Crystal & Symmetry & System & Method & Remark & Result \\
\hline
a-In–Zn–O (33.7 at.% In, 7.9 at.% Zn and 58.4 at.% O) & - & - & r2SCAN+rVV10 & a learned potential made the glass & constant-volume specific heat (harmonic approximation, 500 K) 0.430 J/g·K; constant-volume specific heat (harmonic approximation, 600 K) 0.441 J/g·K \\
KTaCl2F4 & P42/mcm & - & r2SCAN shifted to the HSE06 gap & - & n_⊥c (λ = 589 nm) 1.65; c-axis refractive index at 589 nm 1.56 \\
monoclinic Cu2CdSiSe3S & Cm, no. 8 & vanadium dopant on a Cu site & r2SCAN with HSE06 band edges & - & no. of unpaired electrons for defect charge +2 2; no. of unpaired electrons for defect charge +1 3; no. of unpaired electrons for defect charge 0 4 \\
monoclinic KSnVO5 & C2/c, no. 15 & - & HSE06 & - & calculated min. direct gap 3.84 eV; calculated band gap with SOC 3.81 eV; calculated direct gap E_g,dir with spin-orbit coupling included 3.84 eV \\
SrInAlS4 & Cmcm & - & HSE06 & - & calculated min. direct gap 2.59 eV; calculated band gap with SOC 2.59 eV \\
orthorhombic TaPt2Cu & Pmmn, no. 59 & - & r2SCAN & - & B_0 255 GPa \\
orthorhombic Ba2BiTe & Cmcm, no. 63 & - & r2SCAN+rVV10 & - & average Ba Bader charge 1.33 e; average Bi Bader charge -1.22 e; average Te Bader charge -1.43 e \\
La2Pd3InGe4 & P-4m2 & - & r2SCAN & - & unscreened Drude plasma frequency ħω_p 4.19 eV; lowest unscreened intraband plasma energy over electric-field directions 2.44 eV; lowest-energy plasmon 13.44 eV; solar absorptance α_s (opaque) 45 %; luminous transmittance of a 10 nm thick film 24 %; width of the hyperbolic frequency range 0.00 eV \\
Pb5C2Ge3 & R3m & - & PBEsol & - & formation energy per atom 0.90 eV per atom \\
orthorhombic AgNiF3 & Pnma, no. 62 & - & r2SCAN+U & - & average Ag Bader charge 0.80 e; average Ni Bader charge 1.50 e; average F Bader charge -0.77 e \\
(10-10)-oriented rhombohedral MgHfN2 surface & R-3m, no. 166 & slab thickness = 5.5 Å & LDA & doubtful: it includes the strain energy of another functional's geometry & surface formation energy 3.72 J m⁻² \\
rhombohedral Tl3Ce3PaSe8 & R-3m, no. 166 & - & r2SCAN+rVV10 & - & convex hull distance ΔE_hull 34 meV per atom; cohesive energy of the solid 4.81 eV per atom; crystal density 6.42 g/cc; formation enthalpy with spin-orbit coupling -1.536 eV per atom \\
cubic Ti4CN3 & Pm-3m, no. 221 & - & r2SCAN & - & electric field gradient (EFG) V_zz at carbon nuclei 0.00 ×10²¹ V/m²; electric field gradient (EFG) V_zz at nitrogen nuclei 0.05 ×10²¹ V/m²; (V_xx − V_yy)/V_zz at the N site 0.00; unsigned quadrupole coupling constant (QCC) of N 0.022 MHz; highest N NQR frequency 0.017 MHz \\
trigonal PbPdTeO6 & P-31c, no. 163 & - & r2SCAN & - & calculated min. direct gap 1.74 eV; calculated band gap with SOC 1.51 eV \\
In2AlGaN3As & Pm & - & r2SCAN-L & - & electronic DOS in a window of about ±0.4 eV centered on the Fermi energy 0.111 states/eV per atom \\
Cd2Al2Se5 & P-3m1 & on the lattice of Mg2Al2Se5 & HSE12s & - & calculated minimum vertical band gap 1.624 eV \\
tetragonal Nb2Se & P4/nmm, no. 129 & - & r2SCAN+rVV10 & - & stiffness matrix element C11 251 GPa; stiffness matrix element C12 116 GPa; stiffness matrix element C13 28.0 GPa; stiffness matrix element C33 74.2 GPa; stiffness matrix element C44 24.4 GPa; stiffness matrix element C66 95.4 GPa \\
orthorhombic WFeSi & Pnma, no. 62 & - & r2SCAN & - & formation energy per atom -0.17 eV per atom \\
(111)-oriented cubic yttrium(III) carbonate surface & I2_13, no. 199 & terminated by 3 O over 3 O and YC3O3, from the bulk band edges & HSE06 & - & surface electron affinity 1.64 eV \\
C9H4Cl6O4 & P21 & - & r2SCAN+rVV10 & - & first-neighbor distance r(H–O) 1.01 Å; first-neighbor distance r(C–H) 1.09 Å; first-neighbor distance r(C–O) 1.22 Å; C–C nearest-neighbor distance 1.34 Å; first-neighbor distance r(C–Cl) 1.68 Å \\
tetragonal FeAlN2 & P-4m2, no. 115 & - & hybrid HSE06, Reuss's bound at 300 K & - & B_Reuss at room temperature from HSE06 190.6 GPa \\
Na2HgO2 & I4/mmm & Li on Hg's site & r2SCAN with HSE06 band edges & further charges may be stable & spectral width of the emission at room temperature (e⁻ capture, initial q = 0) 0.46 eV \\
orthorhombic Ca2PaN3 & Immm, no. 71 & - & HSE06 & - & calculated min. direct gap 2.38 eV; calculated band gap with SOC 2.15 eV; calculated direct gap E_g,dir with spin-orbit coupling included 2.15 eV \\
Zr9C4O2 & P-3c1 & - & r2SCAN & - & electric field gradient (EFG) V_zz at oxygen nuclei -0.54 ×10²¹ V/m²; (V_xx − V_yy)/V_zz at the O site 0.00; unsigned quadrupole coupling constant (QCC) of O 0.336 MHz; highest O NQR frequency 0.101 MHz \\